We ran PBE on Na3(OH)2Br (P21/m) and found that its magnetic moment is 0.00 μB/formula unit. When Br7 Ca2 Cs3 (I4/mmm) is calculated with r2SCAN+rVV10, the magnetic moment per formula unit is 0.00 μB. When Hf1 Pt1 S6 V1 (Cm) is calculated with r2SCAN (remark: another spin order may be lower), the magnetic moment is 1.00 μB per formula unit. When Al2 K1 Pt2 (I4/mmm) is calculated with r2SCAN+rVV10, the net magnetic moment is 0.00 μB/formula unit. We ran r2SCAN on Co1 Fe2 H1 (Immm) and found that its magnetic moment is 7.10 μB/formula unit. When gillespite I (BaFeSi4O10) is calculated with PBE0 (remark: in its own antiferromagnetic order), the magnetic moment is 0.00 μB/formula unit. We ran r2SCAN+U on Ac4 Mn3 Ni1 O12 (R-3c) and found that its magnetic moment is 13.0 μB/formula unit. We ran r2SCAN+rVV10 on Ge1 Na1 Pd1 (P4/nmm) and found that its total spin moment per formula unit is 0.00 μB.